Computed values

CuO [Cmce]
functional: MACE-MPA-0 (machine-learned potential)
remark: doubtful: it relaxed to a cell whose proportions differ from the given one's by over 8%
unit cell volume: 179.4 Å³
number of atoms in the cell: 16

gamma-Y2Si2O7
functional: r2SCAN meta-GGA
unit cell volume: 283.8 Å³
number of formula units Z: 2

Ba2MnIn2O6 [R-3m]
functional: SevenNet-l3i5 (machine-learned potential)
unit cell volume (hexagonal axes, 33 atoms): 612.6 Å³

Sr3CoNbN4 [Pnna]
functional: r2SCAN meta-GGA
unit cell volume (Z = 4): 617.0 Å³
volume per atom: 17.14 Å³

RaCr2O6 [Cmcm]
functional: r²SCAN+U
unit cell volume: 539.6 Å³
number of formula units Z: 4
volume per atom: 14.99 Å³

CrNiRh [Amm2]
functional: r2SCAN meta-GGA
unit cell volume (Z = 4): 149.2 Å³
volume per atom: 12.43 Å³

Tl3OCl [P63/mmc]
functional: HSE06 hybrid DFT
unit cell volume: 273.1 Å³
number of atoms in the cell: 10

SrZr3N4 [R-3m]
functional: r2SCAN meta-GGA
unit cell volume (hexagonal axes): 317.3 Å³
number of atoms in the cell: 24

PbFCl-type PbIF
functional: r²SCAN+rVV10
unit cell volume: 157.9 Å³
number of atoms in the cell: 6

Sr4Ir6O19 [I23]
functional: DFT (PBEsol)
unit cell volume (Z = 2): 791.1 Å³

Ba6AsS2I3 [C2/m]
functional: r²SCAN+rVV10
unit cell volume (Z = 2): 909.8 Å³
volume per atom: 37.91 Å³

Pb3Cd2S4Se [R3m]
functional: DFT (PBEsol)
unit cell volume (hexagonal axes, 30 atoms): 735.5 Å³

Cu2ZnAl2Se5 [C222]
functional: r2SCAN meta-GGA
unit cell volume (Z = 4): 872.0 Å³

TiNb2Mo4Ag [C2/m]
functional: PET-OMat-S (machine-learned potential)
unit cell volume: 265.1 Å³
number of formula units Z: 2

W3In [Pm-3n]
functional: DFT-LDA
unit cell volume (8 atoms): 128.5 Å³

InGaAl2N4 [P3m1]
functional: DFT (PBE)
unit cell volume: 97.62 Å³
number of atoms in the cell: 8

SrCaMgAs2 [Cmc21]
functional: r2SCAN meta-GGA
unit cell volume: 533.1 Å³
number of atoms in the cell: 20
volume per atom: 26.66 Å³

LuNb3(PO4)6 [R3]
functional: r2SCAN meta-GGA
unit cell volume (hexagonal axes): 1487 Å³
number of formula units Z: 3

BaSrSnGe [C2]
functional: PET-OMAD-S (machine-learned potential)
unit cell volume (8 atoms): 264.4 Å³
volume per atom: 33.06 Å³

HfZrCl8 [C2]
functional: r²SCAN+rVV10
unit cell volume (40 atoms): 1040 Å³

Sr8Co3MnGa4As4O12 [P-42m]
functional: r2SCAN meta-GGA
unit cell volume (32 atoms): 486.7 Å³

Rh5NiAl4 [P4/mmm]
functional: DFT (PBEsol)
unit cell volume (Z = 1): 129.5 Å³
volume per atom: 12.95 Å³

NaHfSe2 [P-3m1]
functional: DFT-LDA
unit cell volume (4 atoms): 83.80 Å³
volume per atom: 20.95 Å³

Y2AlBN4 [P-6m2]
functional: r2SCAN meta-GGA
unit cell volume: 116.2 Å³
number of formula units Z: 1
volume per atom: 14.52 Å³